Crystal & Space group & System & Theory & Remark & Defect formation enthalpy ΔH$_{f}$ [eV] \\
\hline
GaAg$_{8}$ & I4/mmm & neutral antisite Ga on the Ag sublattice (Ga$_\text{Ag}$) (next to 10 Ag and 2 Ga), 27-site supercell, μ_Ga at the Ga-rich limit & hybrid DFT (HSE06) & doubtful: it includes the strain energy of another functional's geometry & -0.08 \\
VTiO$_{3}$ & R-3 & neutral O vacancy (Vac$_\text{O}$), oxygen-rich environment & r2SCAN+U & - & 6.35 \\
BiAlMg$_{2}$O$_{6}$ & R3 & neutral Bi vacancy (V$_\text{Bi}$), 40-atom supercell, referenced to the pure elements & hybrid DFT (HSE06) & doubtful: it includes the strain energy of another functional's geometry & 9.42 \\
SnIn$_{6}$Ag$_{2}$ & Cm & neutral interstitial C (C$_\text{i}$), 27-atom supercell, referenced to the pure elements & DFT (r2SCAN) & - & 2.51 \\
LaSrTeSe & R3m & neutral Te vacancy (V$_\text{Te}$), 28-atom supercell, referenced to the pure elements & DFT (r2SCAN) & - & 4.46 \\
Mg2BeCdS4 & R3m & neutral Mg-on-Be antisite (site 1 of 2), 64-atom cell, from the pure elements & r2SCAN+rVV10 & doubtful: it includes the strain energy of another functional's geometry & -1.53 \\
NbMoSe4 & R3m & neutral Nb interstitial, 24-atom cell, from the pure elements & rev-vdW-DF2 & doubtful: it includes the strain energy of another functional's geometry & 0.84 \\
Al$_{2}$GaRu$_{3}$ & Cmmm & neutral antisite Ga on the Al sublattice (Ga$_\text{Al}$), 24-atom supercell, referenced to the pure elements & DFT (PBEsol) & - & 0.63 \\